First-principles data

At the r²SCAN+U and HSE06 level, orthorhombic gallium ferrite (remark: signs depend on the cell's orientation) shows a piezoelectric coefficient e15 of -0.39 C/m2, a piezoelectric coefficient e24 of -0.09 C/m2, a piezoelectric coefficient e31 of -0.01 C/m2, a piezoelectric coefficient e32 of 0.40 C/m2 and a piezoelectric coefficient e33 of -0.63 C/m2. According to optB86b-vdW, red bronze KMo3O9 in C2/m has an enthalpy of formation of -2.2 eV/atom. According to r²SCAN with HSE06 band edges, Ti3O3N2 in Cmcm has a p-type pinning energy E_pin(p) − E_VBM of 2.04 eV and an n-type doping limit below the CBM of 0.78 eV. According to DFT (r2SCAN), the lanthanum niobium iridium germanide La2NbIr4Ge3 in P-4m2 has an optical dielectric constant (real part, 633 nm) of 11 and an absorptive part ε2 of the complex permittivity for 633 nm light of 14. According to DFT (r2SCAN), the hafnium zirconium nitride HfZrN in Cmmm has a D_calc of 9.97 g/cm^3, a decomposition energy ΔEd (compound minus competing phases) of 9 meV atom⁻¹, an E_coh of 6.98 eV/atom and an electronic density of states at the Fermi level N(EF) of 0.41 per eV per atom. Measurements on VO2 (semiconducting (low-temperature), P21/c) find a Debye temperature of 750 K (150 to 300 K, calorimetric, heat capacity). According to r²SCAN+U, VO2 in Pbca has a bulk/shear modulus ratio of 2.22, a vl of 8.76 km s⁻¹, a shear-wave speed cs of 4.64 km s⁻¹, a Debye-averaged speed of sound of 5.19 km s⁻¹, a TD of 711 K and an amorphous limit of the lattice thermal conductivity of 2.1 W/(m·K). According to PBEsol+D3(BJ), delafossite CuInO2 in R-3m has a lowest ω_opt(Γ) (< 0 if imaginary) of 124.1 cm⁻¹. According to DFT (r2SCAN), Lu2S3O12 in R-3c has a Lu-projected mean phonon frequency of 134 cm⁻¹, a S-projected mean phonon frequency of 709 cm⁻¹ and an O-projected mean phonon frequency of 502 cm⁻¹. According to DFT (r2SCAN), the strontium aluminum tungsten nitride Sr3AlWN5 in P2_1/c has a D_calc of 5.10 g/cm^3, a decomposition energy ΔEd (compound minus competing phases) of 191 meV atom⁻¹ and an E_coh of 5.17 eV/atom. According to DFT (r2SCAN), the (101) surface of terbium thiophosphate (TbPS4) in I4_1/acd (3 S termination above Tb2S2) (remark: 4f levels left out) has a theoretical band gap energy at the crystal face of 2.58 eV. At the r²SCAN+rVV10 level, the thallium bismuth scandium sulfide Tl3Bi2ScS6 in C2/m shows a conduction-band density-of-states effective mass of 0.50 mₑ, an electron effective density of states (Nc) at 300 K of 8.9e+18 cm^-3, a splitting between the lowest and second-lowest conduction bands of 1.02 eV, a hole mass of 0.66 mₑ, a hole density-of-states effective mass of 0.72 mₑ and an effective valence band density of states (300 K) of 1.5e+19 cm^-3. According to DFT (r2SCAN), the indium aluminum antimonide In5AlSb6 in Pm has an enthalpy of formation of -0.2 eV/atom.